Simulation summary

BaZn2(AsO4)2 (space group R-3) / r²SCAN / C_V at 50 K: 52 J/(mol K) / C_V at 100 K: 120 J/(mol K) / C_V at 200 K: 203 J/(mol K) / C_V at 298 K: 247 J/(mol K) / C_V at 600 K: 298 J/(mol K) / C_V at 1000 K: 313 J/(mol K)